DFT results

ordered Hf<sub>0.5</sub>Ti<sub>0.5</sub>Ga<sub>2</sub>Al<sub>3</sub> (I-42m, #121) was studied in DFT-r2SCAN, where its volume of the conventional unit cell equals 413.7 Å³, its number of atoms in the cell equals 24 and its volume per atom equals 17.24 Å³. Ag<sub>2</sub>Pt<sub>3</sub>W (P4/mmm, #123) was studied in PET-OMAD-S (machine-learned potential), where its unit cell volume equals 93.19 Å³ and its number of formula units Z equals 1. Within r2SCAN+D3(BJ), C16Cl8N2 (P-1) is found to have a unit cell volume (26 atoms) of 411.9 Å³ and a volume per atom of 15.84 Å³. 1T-PtSe2 (P-3m1) was studied in r2SCAN+D3(BJ), where its unit cell volume equals 62.80 Å³ and its number of formula units Z equals 1. Within DFT-PBE, WCl4 (C2/m) is found to have a volume of the conventional unit cell (20 atoms) of 588.8 Å³. Within PET-OMat-S (machine-learned potential), WZrC (P3m1, #156) is found to have a volume of the unit cell (Z = 1) of 43.41 Å³. Within PET-OMat-S (machine-learned potential), ordered KMgP<sub>0.5</sub>Sb<sub>0.5</sub> (P4mm, #99) is found to have a unit-cell volume of 173.8 Å³ and a number of atoms in the cell of 6. Within DFT-r2SCAN, Sn<sub>3</sub>Mo<sub>2</sub>Zr<sub>4</sub>C<sub>3</sub> (C2/c, #15) is found to have a cell volume of 803.5 Å³ and a number of formula units Z of 4.